DFT results

## Ba3HfNb4O15 (P4bm)
r²SCAN results
remark: no self-trapped carrier was found
electron self-trapping energy: 0.00 eV

## clinopyroxene magnesium metagermanate (C2/c)
r²SCAN results
remark: no self-trapped carrier was found
electron self-trapping energy: 0.00 eV